Q: What does r2SCAN, harmonic give for ZnTi₂N MAX phase?
A: The ratio of the frequencies just above and just below the lowest phonon gap in r2SCAN (1 for a gapless spectrum) is 1.06, the ZPVE (r²SCAN) is 56.9 meV per atom and the vibrational contribution to the entropy at 298 K using the r²SCAN functional is 90.4 J/(mol K).

Task: estimate the r2SCAN result for Sn₄Mg₃ [#166].
Answer: energy above the hull (EAH) 153 meV per atom, atomisation energy per atom 2.61 eV per atom, DOS at the Fermi level 0.42 per eV per atom, unrenormalised electronic heat capacity coefficient 6.93 mJ/(mol K²), mass density 5.14 g/cm^3 and E_form (SOC) -0.015 eV per atom